formula; symmetry; method; result
tetragonal Cd₃BN₃; P4/mmm, No. 123; PET-OMat-S (machine-learned potential); "conventional cell volume 97.28 Å³; number of atoms in the cell 7"
orthorhombic PtSiS; Pca2₁, No. 29; r²SCAN; conventional cell volume (Z = 4) 196.1 Å³
chalcopyrite MgSiP2; I-42d; r²SCAN; "conventional cell volume (16 atoms) 332.4 Å³; volume per atom 20.78 Å³"
Mg2Al2Se3S2; P-3m1; optB86b-vdW; "conventional cell volume 199.3 Å³; number of atoms in the cell 9"